Simulation summary

crystal	symmetry	functional	result
InGe2Bi	I-42d	r²SCAN+rVV10	unit cell volume 486.1 Å³; number of atoms in the cell 16
Cu2InSScSe3	P1	SevenNet-0 (machine-learned potential)	cell volume V 194.8 Å³; number of atoms in the cell 8; volume per atom 24.34 Å³
LuO8Si2Ta	I-4m2	DFT-r2SCAN	conventional cell volume (24 atoms) 259.2 Å³
B8Co4FeV	C2/m	DFT-PBEsol	unit cell volume 211.5 Å³; number of formula units Z 2; volume per atom 7.553 Å³